- orthorhombic TaTiAl6 in Cmmm: PET-OMAD-S (machine-learned potential) heat of formation -0.4 eV/atom
- trigonal InGaPAs in P3m1: SevenNet-0 (machine-learned potential) heat of formation -0.3 eV/atom
- RhSi in P21/c: r²SCAN heat of formation -0.8 eV/atom; vs lab value: RhSi (P213): formation enthalpy -122.17 kJ/mol, or -0.63312 eV/atom
- monoclinic YGaSc3InN6 in Cm: PBE (remark: doubtful: it includes the strain energy of another functional's geometry) heat of formation -1.1 eV/atom